First-principles data

PBE+D3(BJ) gives HfZrCl8 in #3 a cell volume (10 atoms) of 274.4 Å³. GGA-PBEsol predicts that Ca2YO3 in #164 has a cell volume (Z = 1) of 80.66 Å³. GGA-PBEsol predicts that Ru5Co3 in #156 has a cell volume of 98.57 Å³ and a number of formula units Z of 1. PET-OMat-S (machine-learned potential) predicts that Nb3SnO8 in #3 has a cell volume (12 atoms) of 159.7 Å³. r²SCAN predicts that Hf3Fe2H8 in #65 has a cell volume of 212.7 Å³, a number of atoms in the cell of 26 and a volume per atom of 8.180 Å³. r²SCAN predicts that Y2OsPt3Si4 in #115 has a cell volume (10 atoms) of 169.0 Å³ and a volume per atom of 16.90 Å³. r²SCAN gives Cd3HgSn2Si2P8 in C2 a cell volume of 748.8 Å³ and a number of atoms in the cell of 32. r²SCAN gives CaAl2Te4 in #111 a cell volume of 258.4 Å³ and a number of atoms in the cell of 7. r²SCAN gives Mg4Hg2Si in #123 a cell volume (Z = 1) of 146.2 Å³ and a volume per atom of 20.88 Å³. r2SCAN+U+rVV10 gives YBiCoO6 in Pna21 a cell volume (Z = 4) of 420.5 Å³ and a volume per atom of 11.68 Å³. r²SCAN predicts that Ti2MnPtC in P4/mmm has a cell volume of 67.40 Å³ and a number of atoms in the cell of 5. r²SCAN predicts that ZnWN2 in #160 has a cell volume (hexagonal axes, Z = 3) of 125.9 Å³. HSE03 gives TiMoC2 in #160 a cell volume (hexagonal axes, Z = 3) of 121.0 Å³ and a volume per atom of 10.08 Å³. r2SCANh predicts that ScTeCl in #59 has a cell volume (Z = 2) of 179.6 Å³ and a volume per atom of 29.94 Å³. LDA gives Zn2BiSbO6 in #148 a cell volume (hexagonal axes) of 391.0 Å³, a number of atoms in the cell of 30 and a volume per atom of 13.03 Å³. vdW-DF-cx gives TiRu in #62 a cell volume of 116.9 Å³ and a number of formula units Z of 4. r²SCAN predicts that DyPt4In4 in #194 has a cell volume of 361.4 Å³, a number of atoms in the cell of 18 and a volume per atom of 20.08 Å³. HSE gives KCuS in #194 a cell volume (6 atoms) of 131.9 Å³. GGA-PBE predicts that YIrSi in #198 has a cell volume of 243.0 Å³ and a number of formula units Z of 4. GGA-PBE predicts that W in Fm-3m has a cell volume (4 atoms) of 65.81 Å³. r²SCAN gives SrCuH4 in #140 a cell volume of 289.8 Å³ and a number of atoms in the cell of 24. r2SCAN+rVV10 gives ScHf3Zr2CuTe2 in Pnma a cell volume (Z = 4) of 758.5 Å³. r²SCAN gives InGaPAs in #156 a cell volume (12 atoms) of 291.2 Å³. GGA-PBEsol predicts that Cu2NiSn in #160 has a cell volume (hexagonal axes) of 320.3 Å³ and a number of atoms in the cell of 24. MACE-MPA-0 (machine-learned potential) predicts that BaCaNi2Si2 in P4mm has a cell volume (6 atoms) of 137.5 Å³. r2SCAN+rVV10 gives AgPbBiBr6 in #163 a cell volume of 590.8 Å³, a number of atoms in the cell of 18 and a volume per atom of 32.82 Å³. SevenNet-l3i5 (machine-learned potential) gives Y2AgGe6 in #38 a cell volume of 378.8 Å³, a number of atoms in the cell of 18 and a volume per atom of 21.05 Å³. PET-MAD-S 1.6+D3(BJ) (machine-learned potential) gives Cs3CdPb2F9 in #164 a cell volume (15 atoms) of 308.4 Å³. r²SCAN predicts that TlCuFe2O4 in #12 has a cell volume of 516.8 Å³ and a number of atoms in the cell of 32. MACE-MPA-0 (machine-learned potential) gives YbBiSb in #38 a cell volume (12 atoms) of 359.3 Å³ and a volume per atom of 29.94 Å³. GGA-PBE gives filled skutterudite LaOs4P12 in #204 a cell volume (Z = 2) of 539.2 Å³. r2SCAN+D4 predicts that tungsten thiotetrachloride (WSCl4) in #2 has a cell volume of 316.7 Å³ and a number of formula units Z of 2.